Simulation summary

Y6PtSe4 (Cmcm) was studied in r²SCAN, where its density of states at the Fermi level with spin-orbit coupling equals 0.41 per eV per atom.
In2S5 (Cc) was studied in r2SCAN+rVV10, where its S–S nearest-neighbor distance equals 2.05 Å and its nearest-neighbour In–S distance equals 2.45 Å.
BaCoNiAs2 (I-4m2) was studied in r²SCAN, where its relative change in magnetic moment per unit volumetric strain, (dM/M)/(dV/V) equals 0.85 and its incompressibility K equals 72.6 GPa.
Within r²SCAN, NaAgTc2O8 (P-3m1) is found to have a hole effective mass in the ab plane of 6.0 mₑ.
Within r²SCAN, Mg2Rh2As (P4/mbm) is found to have a Re(ε) at 633 nm of 3.8 and an optical dielectric constant (imaginary part, 633 nm) of 18.
Within GGA-PBEsol, FeCoB (Fmmm) is found to have an electrical resistivity along the a axis at 300 K of 12 μΩ-cm, an electrical resistivity along the b axis at 300 K of 17 μΩ-cm and a resistivity parallel to c at 300 K of 22 μΩ-cm.
Y6PdS4 (Cmcm) was studied in r²SCAN, where its magnetisation μ0M equals 0.026 T and its P(EF) equals -2 %.
Within rev-vdW-DF2, ZrMo2SnSe8 (P2/m) (at 2 GPa) is found to have a DOS near EF (about ±0.4 eV) of 0.452 states/eV per atom.
Within r²SCAN, BaPdPtGa3 (Cmcm) is found to have a number of electrons in occupied 5p states per Ba atom of 5.9, a DOS-weighted average of E − EF over occupied Ba 5p states of -13.96 eV, a number of electrons in occupied 4d states per Pd atom of 9.3, a DOS-weighted average of E − EF over occupied Pd 4d states of -3.67 eV, a number of electrons in occupied 5d states per Pt atom of 9.0 and a DOS-weighted average of E − EF over occupied Pt 5d states of -3.78 eV.
Within r2SCAN+rVV10, LaZn5 (10-10) deposited on tetragonal BaTiO3 (110) is found to have a closest atomic contact across the interface of 2.44 Å and an interface dipole barrier of -0.490 eV.
Within r2SCAN+rVV10, MgPSe3 (0001) deposited on monoclinic Ga2O3 (100) is found to have an interface separation energy of 0.366 J/m², a closest atomic contact across the interface of 3.13 Å and an interface dipole barrier of -0.406 eV.
Sr2CoPdN (P4/mmm) was studied in r²SCAN, where its Re(ε) at 633 nm equals 2.1 and its optical dielectric constant (imaginary part, 633 nm) equals 17.
TiTaCrRh (P4mm) was studied in r²SCAN, where its R at λ = 450 nm equals 52 %, its R at λ = 550 nm equals 60 %, its R at λ = 633 nm equals 59 % and its R at λ = 650 nm equals 58 %.
Within GGA-PBEsol, Ir3In2Al (P4/mmm) is found to have a frequency of the lowest Γ-point optical mode (negative values denote imaginary frequencies) of 63.02 1/cm.
MgNiP (P63/mmc) was studied in MS-B86bl, where its E_f equals -0.50 eV atom⁻¹.
Fr3(B12H12)I (R-3m) was studied in r²SCAN, where its in-plane (ab) electron effective mass equals 0.38 mₑ and its electron m* (∥ c) equals 0.45 mₑ.
Cmce Ga(111) on Fm-3m GeTe(110) was studied in r2SCAN+rVV10, where its closest atomic contact across the interface equals 2.66 Å and its interface dipole barrier equals -0.21 eV.
BaAg4Al6 (P-6m2) was studied in r²SCAN, where its mean Bader charge on barium atoms equals 1.18 e, its mean Bader charge on silver atoms equals -1.64 e and its mean Bader charge on aluminum atoms equals 0.89 e.
U4RhGa12 (Im-3m) was studied in r²SCAN, where its largest spin magnetic moment in an atom-centered sphere equals 2.30 μB and its energy of the lowest competing magnetic order relative to the lowest altermagnetic order equals -22 meV per magnetic atom.
Within r²SCAN, LaFeGe2 (Cmmm) is found to have a cell volume per atom of 20.3 Å3/atom.
Within r2SCAN+U, Rb3Ag2PuCl9 (C2/m) is found to have a magnetisation μ0M of 0.10 T and a P(EF) of 85 %.
Within r2SCAN+rVV10, YF3 (010) deposited on Mo2N (001) (remark: this method missed its lab check) is found to have a film electronic permittivity (out-of-plane) of 2.59.
Bi3O4Br (Pnna) was studied in r²SCAN, where its E_f equals -1.29 eV atom⁻¹.
C12H22CaO14 (C2) was studied in r2SCAN+rVV10 and r2SCAN, where its frequency of the strongest Raman-active phonon equals 3060 1/cm, its Raman peak area percent (strongest line) equals 11, its Raman efficiency of the strongest peak equals 52 ×10⁻⁹ per cm per sr, its summed Raman efficiency ΣS_i (all peaks) equals 460 ×10⁻⁹ per cm per sr and its average ion-clamped dielectric constant equals 2.51.